Simulation summary

Fe1 Pd6 Ti1 (#123)
functional: r²SCAN
site-projected magnetic moment of Ti: 0.06 Bohr magnetons
site-projected magnetic moment of Fe: 3.64 Bohr magnetons

O2 S2 Sn1 Sr2 (#12), at 600 K
functional: r²SCAN
median MFP of heat-carrying phonons: 14 nm
median group velocity vg of the heat carriers: 2.6 km/s
τ_median of heat-conducting phonons: 5.1 ps

Ba1 Bi2 Ca2 (#164)
functional: HSE
calculated Eg: 1.61 eV

In7 P6 Sb1 (#160)
functional: PET-OMat-S (machine-learned potential)
elastic stiffness constant C44: 24.58 GPa
Hill-averaged Poisson ratio: 0.280
Vickers hardness predicted by an empirical model: 4.124 GPa
polycrystalline P-wave velocity: 4.335 km/s
polycrystalline shear wave velocity: 2.397 km/s
Debye temperature (elastic): 262.7 K